Computed values

[r2SCAN] crystalline Hf3NbN4 electrode on a-HfO2, interfacial oxygen 2 nm⁻² (remark: a learned potential made the glass; this method failed its lab check): gate electrode EWF = 3.701 eV
[r2SCAN] OsRu electrode on a-Al2O3 (remark: a learned potential made the glass; this method failed a lab check: effective work function on HfO₂): gate electrode EWF = 4.63 eV